Simulation summary

Sn₂Zn₃Rh₂ in No. 194
functional: r2SCAN
Vzz at the Sn nucleus: -2.16 ×10²¹ V/m²
electric field gradient asymmetry η at the tin nucleus: 0.00